Computed values

Sr₂Pd₄SnGe₃ (strontium palladium tin germanide) (P-4m2) was studied in r2SCAN meta-GGA, where its unscreened plasma energy of free electrons equals 4.85 eV, its least unscreened plasma energy over polarisations equals 2.81 eV, its lowest plasmon equals 12.63 eV, its plasmonic quality −ε1/ε2 at 633 nm equals 1.1, its sunlight absorbed by an opaque piece equals 32 % and its daylight through a 10 nm film equals 43 %.
In₃Te (indium telluride) (P4/mmm) was studied in r2SCAN+rVV10, where its unscreened plasma energy of free electrons equals 5.41 eV, its least unscreened plasma energy over polarisations equals 3.40 eV, its lowest plasmon equals 12.23 eV, its plasmonic quality −ε1/ε2 at 633 nm equals 0.54, its sunlight absorbed by an opaque piece equals 29 % and its daylight through a 10 nm film equals 13 %.
the Co-Ni-Al compound CoNi₄Al₅ (P4/mmm) was studied in r2SCAN meta-GGA, where its unscreened plasma energy of free electrons equals 6.26 eV, its least unscreened plasma energy over polarisations equals 5.43 eV, its lowest plasmon equals 18.27 eV, its plasmonic quality −ε1/ε2 at 633 nm equals 0.07, its sunlight absorbed by an opaque piece equals 40 % and its daylight through a 10 nm film equals 44 %.
Within r2SCAN meta-GGA, Sr2CaPt4In3 (P-4m2) is found to have a unscreened plasma energy of free electrons of 4.16 eV, a least unscreened plasma energy over polarisations of 3.72 eV, a lowest plasmon of 10.60 eV, a plasmonic quality −ε1/ε2 at 633 nm of 0.50, a sunlight absorbed by an opaque piece of 39 % and a daylight through a 10 nm film of 42 %.
Mg3NbPt12 (P4/mmm) was studied in r2SCAN meta-GGA, where its unscreened plasma energy of free electrons equals 4.16 eV, its least unscreened plasma energy over polarisations equals 3.36 eV, its lowest plasmon equals 21.46 eV, its plasmonic quality −ε1/ε2 at 633 nm equals 0.19, its sunlight absorbed by an opaque piece equals 36 % and its daylight through a 10 nm film equals 13 %.
Within r2SCAN meta-GGA, Y5RhS4 (I4/mmm) is found to have a unscreened plasma energy of free electrons of 3.89 eV, a least unscreened plasma energy over polarisations of 2.58 eV, a lowest plasmon of 13.16 eV, a plasmonic quality −ε1/ε2 at 633 nm of 0.36, a sunlight absorbed by an opaque piece of 44 % and a daylight through a 10 nm film of 59 %.
Within r2SCAN meta-GGA, Zr2NiAs2 (P63/mmc) is found to have a unscreened plasma energy of free electrons of 2.33 eV, a lowest plasmon of 19.05 eV, a sunlight absorbed by an opaque piece of 46 %, a daylight through a 10 nm film of 27 %, a width of hyperbolic range of 0.00 eV and a mean interband ε2 from 800 to 2500 nm of 37.
Within r2SCAN meta-GGA, SrPdPtSi2 (I-4m2) is found to have a unscreened plasma energy of free electrons of 5.35 eV, a least unscreened plasma energy over polarisations of 5.22 eV, a lowest plasmon of 14.60 eV, a plasmonic quality −ε1/ε2 at 633 nm of 0.74, a sunlight absorbed by an opaque piece of 36 % and a daylight through a 10 nm film of 50 %.
ScHf5Zr2 (Fmm2) was studied in r2SCAN meta-GGA, where its unscreened plasma energy of free electrons equals 3.52 eV, its least unscreened plasma energy over polarisations equals 3.21 eV, its lowest plasmon equals 16.42 eV, its sunlight absorbed by an opaque piece equals 41 %, its daylight through a 10 nm film equals 17 % and its width of hyperbolic range equals 0.00 eV.
Within r2SCAN meta-GGA, the Ir-Pt-Zn compound Ir₂PtZn₈ (Cmmm) is found to have a unscreened plasma energy of free electrons of 4.75 eV, a least unscreened plasma energy over polarisations of 3.87 eV, a lowest plasmon of 15.38 eV, a plasmonic quality −ε1/ε2 at 633 nm of 0.48, a sunlight absorbed by an opaque piece of 36 % and a daylight through a 10 nm film of 27 %.
the Ba-Mg-Ag compound Ba₂Mg₁₂Ag₅ (R-3m) was studied in r2SCAN meta-GGA, where its unscreened plasma energy of free electrons equals 3.43 eV, its least unscreened plasma energy over polarisations equals 3.11 eV, its lowest plasmon equals 8.92 eV, its plasmonic quality −ε1/ε2 at 633 nm equals 0.81, its sunlight absorbed by an opaque piece equals 26 % and its daylight through a 10 nm film equals 28 %.
BaPdAuZn (R3m) was studied in r2SCAN meta-GGA, where its unscreened plasma energy of free electrons equals 4.27 eV, its least unscreened plasma energy over polarisations equals 2.35 eV, its lowest plasmon equals 7.86 eV, its plasmonic quality −ε1/ε2 at 633 nm equals 0.77, its sunlight absorbed by an opaque piece equals 39 % and its daylight through a 10 nm film equals 45 %.
the Y-Mg-Ag-Au compound YMg₂AgAu₄ (R-3m) was studied in r2SCAN meta-GGA, where its unscreened plasma energy of free electrons equals 5.48 eV, its least unscreened plasma energy over polarisations equals 4.59 eV, its plasmonic quality −ε1/ε2 at 633 nm equals 1.1, its sunlight absorbed by an opaque piece equals 29 %, its daylight through a 10 nm film equals 33 % and its width of hyperbolic range equals 0.00 eV.
Within r2SCAN meta-GGA, the Mg-Pt-Ga compound Mg₂Pt₄Ga₃ (Cmce) is found to have a unscreened plasma energy of free electrons of 4.21 eV, a least unscreened plasma energy over polarisations of 3.62 eV, a lowest plasmon of 15.14 eV, a plasmonic quality −ε1/ε2 at 633 nm of 0.73, a sunlight absorbed by an opaque piece of 32 % and a daylight through a 10 nm film of 31 %.
the Y-Sc-Mg compound YSc₄Mg (P4/mmm) was studied in r2SCAN meta-GGA, where its unscreened plasma energy of free electrons equals 2.42 eV, its least unscreened plasma energy over polarisations equals 1.68 eV, its lowest plasmon equals 12.41 eV, its plasmonic quality −ε1/ε2 at 633 nm equals 0.20, its sunlight absorbed by an opaque piece equals 44 % and its daylight through a 10 nm film equals 32 %.
Y₂CoPdGe₄ (yttrium cobalt palladium germanide) (Amm2) was studied in r2SCAN meta-GGA, where its unscreened plasma energy of free electrons equals 4.50 eV, its least unscreened plasma energy over polarisations equals 2.79 eV, its lowest plasmon equals 15.68 eV, its sunlight absorbed by an opaque piece equals 45 %, its daylight through a 10 nm film equals 29 % and its width of hyperbolic range equals 0.00 eV.